First-principles data

TiTaSi2 [Immm] by DFT (r2SCAN) -> unit-cell volume 120.3 Å³, number of atoms in the cell 8
rhombohedral AlGa3O6 [R-3, No. 148] by DFT (r2SCAN) -> unit-cell volume (hexagonal axes, 60 atoms) 576.7 Å³
monoclinic BaNpO2(PO4)·H2O [P21/c, No. 14] by DFT (r2SCAN) -> unit-cell volume 625.9 Å³, number of formula units Z 4, volume per atom 13.04 Å³
monoclinic Ba2BS6 [P21/c, No. 14] by r²SCAN+rVV10 -> unit-cell volume (Z = 8) 1808 Å³, volume per atom 25.11 Å³